Calculated properties

Calculations on the Pt2Bi3Sb (0 0 1) surface in P2_1 with r2SCAN meta-GGA yield a surface energy of 0.65 J/m².